With r2SCAN+U, we obtain for LiCr3O8 (C2/m) a ΔE to next VB (same spin) of 0.06 eV.
Calculations on 1L MoSSe (Se side down) on a Sb(0001) electrode with r2SCAN+rVV10 yield an unrelaxed W_sep of 0.256 J/m2, an equilibrium interlayer distance deq of 3.544 Å, a contact work function of 4.190 eV and an E_vac(with sheet) − E_vac(without sheet) of 0.720 eV.
With r2SCAN+rVV10, we obtain for Bi2ThRa (No. 166) a VB1–VB2 splitting of 0.00 eV.
Calculations on Zn2UP2O10 (No. 12) with PBEsol+SOC yield a hole effective mass (harmonic mean over directions) of 2.422 m_0.
With r2SCAN+rVV10 with HSE06 band edges, we obtain for O on Sb's site in MgSnSb2 (I-42d) (in the growth that favours it most) a defect formation energy at mid-gap of 2.95 eV.
With HSE06, we obtain for Zr2TeSe (No. 26) a formation energy per atom of -1.20 eV per atom.
With r2SCAN, we obtain for GaHfRh2 (No. 225) a N(EF) of 0.69 per eV per atom.
Calculations on V4MgO9 (No. 85) with r2SCAN+U yield a dν/dP of the highest-wavenumber mode of -0.5 cm-1/GPa, a Grüneisen parameter γi of the highest-wavenumber mode of -0.04, a min. Grüneisen γ (modes ≥ 50 cm-1) of -0.12 and a bulk modulus of 75 GPa.